| crystal | symmetry | functional | result |
|---|---|---|---|
| tetragonal Pt2 Sc1 Sr1 Ti1 | I4̄m2 | DFT-r2SCAN | Sc 3d orbital occupancy per atom 1.9; occupied Sc 3d band center relative to the Fermi level -2.48 eV; Ti 3d orbital occupancy per atom 2.9; occupied Ti 3d band center relative to the Fermi level -1.87 eV; Pt 5d orbital occupancy per atom 9.0; occupied Pt 5d band center relative to the Fermi level -3.97 eV |
| tetragonal Hf1 Ru4 Sn3 | I4/mmm | DFT-r2SCAN | Hf 5d orbital occupancy per atom 2.9; occupied Hf 5d band center relative to the Fermi level -3.58 eV; Ru 4d orbital occupancy per atom 7.6; occupied Ru 4d band center relative to the Fermi level -2.95 eV; Sn 5s orbital occupancy per atom 1.2; occupied Sn 5s band center relative to the Fermi level -9.27 eV |
| tetragonal Sn2 Sr3 | P4/mbm | DFT-r2SCAN | Sn 5s orbital occupancy per atom 1.7; occupied Sn 5s band center relative to the Fermi level -6.77 eV; Sn 5p orbital occupancy per atom 3.8; occupied Sn 5p band center relative to the Fermi level -1.35 eV |
| Ti2RhSi2 | C2/m | DFT-r2SCAN | Ti 3d orbital occupancy per atom 2.9; occupied Ti 3d band center relative to the Fermi level -1.84 eV; Rh 4d orbital occupancy per atom 8.4; occupied Rh 4d band center relative to the Fermi level -3.61 eV; Si 3p orbital occupancy per atom 3.0; occupied Si 3p band center relative to the Fermi level -3.82 eV |
| trigonal Br2 Gd2 Si1 | P3̄m1 | r2SCAN+rVV10 | Gd 5d orbital occupancy per atom 1.9; Gd 4f orbital occupancy per atom 7.1; occupied Gd 4f band centre relative to the VBM -5.25 eV; Si 3p orbital occupancy per atom 3.2; occupied Si 3p band centre relative to the VBM -1.12 eV; Br 4p orbital occupancy per atom 5.3 |
| orthorhombic Co1 Ge1 Ni1 | Pnma | DFT-r2SCAN | Ge 4p orbital occupancy per atom 3.1; occupied Ge 4p band center relative to the Fermi level -4.73 eV |
| orthorhombic F11 Pt2 Rb1 | Ibam | DFT-r2SCAN | Rb 4p orbital occupancy per atom 6.0; occupied Rb 4p band centre relative to the VBM -7.60 eV; Pt 5d orbital occupancy per atom 7.0; occupied Pt 5d band centre relative to the VBM -4.42 eV; F 2p orbital occupancy per atom 5.5; occupied F 2p band centre relative to the VBM -3.14 eV |
| rhombohedral Al3 Cu1 F12 K2 | R3̄m | DFT-r2SCAN | F 2p orbital occupancy per atom 5.7; occupied F 2p band centre relative to the VBM -7.36 eV |
| orthorhombic Au5 Pd6 S1 | Immm | DFT-r2SCAN | Pd 4d orbital occupancy per atom 9.3; occupied Pd 4d band center relative to the Fermi level -2.53 eV; Au 5d orbital occupancy per atom 9.7; occupied Au 5d band center relative to the Fermi level -3.97 eV; S 3p orbital occupancy per atom 4.2; occupied S 3p band center relative to the Fermi level -5.98 eV |
| tetragonal In1 Ir1 Sc2 | P4/mmm | DFT-r2SCAN | Sc 3d orbital occupancy per atom 1.8; occupied Sc 3d band center relative to the Fermi level -2.64 eV; Ir 5d orbital occupancy per atom 8.1; occupied Ir 5d band center relative to the Fermi level -3.48 eV; In 5s orbital occupancy per atom 1.2; occupied In 5s band center relative to the Fermi level -5.96 eV |
| hexagonal Cu1 Hf3 Sb2 Zr3 | P6̄2m | DFT-r2SCAN | Sb 5s orbital occupancy per atom 1.4; occupied Sb 5s band center relative to the Fermi level -10.31 eV; Sb 5p orbital occupancy per atom 3.6; occupied Sb 5p band center relative to the Fermi level -3.67 eV |
| orthorhombic Al5 La1 Ni1 Pd1 | Imm2 | DFT-r2SCAN | Pd 4d orbital occupancy per atom 9.3; occupied Pd 4d band center relative to the Fermi level -4.50 eV; Al 3p orbital occupancy per atom 2.2; occupied Al 3p band center relative to the Fermi level -3.47 eV |
| monoclinic Cu1 Hf4 Ni1 P2 | Pm | DFT-r2SCAN | Hf 5d orbital occupancy per atom 3.2; occupied Hf 5d band center relative to the Fermi level -2.40 eV; Ni 3d orbital occupancy per atom 8.7; occupied Ni 3d band center relative to the Fermi level -2.49 eV; Cu 3d orbital occupancy per atom 9.6; occupied Cu 3d band center relative to the Fermi level -4.01 eV |
| triclinic Ga2 In5 Sn1 | P1̄ | DFT-r2SCAN | In 5s orbital occupancy per atom 1.2; occupied In 5s band center relative to the Fermi level -4.76 eV; In 5p orbital occupancy per atom 1.7; occupied In 5p band center relative to the Fermi level -3.63 eV; Ga 4s orbital occupancy per atom 1.2; occupied Ga 4s band center relative to the Fermi level -5.60 eV |
| monoclinic B1 C1 Cl3 La3 | P2₁/m | DFT-r2SCAN | La 5d orbital occupancy per atom 1.8; occupied La 5d band center relative to the Fermi level -3.16 eV; La 4f orbital occupancy per atom 0.2; occupied La 4f band center relative to the Fermi level -2.72 eV; B 2p orbital occupancy per atom 2.2; occupied B 2p band center relative to the Fermi level -3.46 eV |
| cubic P2 Pd1 | Pa3̄ | DFT-r2SCAN | Pd 4d orbital occupancy per atom 8.9; occupied Pd 4d band centre relative to the VBM -4.69 eV; P 3p orbital occupancy per atom 3.5; occupied P 3p band centre relative to the VBM -4.02 eV |